DFT results

SSc6Se5 (010) (C2/m, no. 12), top layer 2 Se, then 2 Sc by r2SCAN meta-GGA → outer atoms move out from slab middle (Se) 0.08 Å